nickel aluminum zirconium nitride Ni2AlZr2N5 (Cm) | r²SCAN | volume of the conventional unit cell (Z = 2) 222.4 Å³
Sc6C2I11 (P-1) | r²SCAN+rVV10 | volume of the conventional unit cell 1173 Å³ | number of atoms in the cell 38 | volume per atom 30.87 Å³
gallium aluminum antimonide GaAlSb2 (P2/m) | PBEsol+D4 | volume of the conventional unit cell 229.3 Å³ | number of formula units Z 2
Ni-Ag compound NiAg (P-6m2) | EAM (force field) | volume of the conventional unit cell 29.08 Å³ | number of formula units Z 1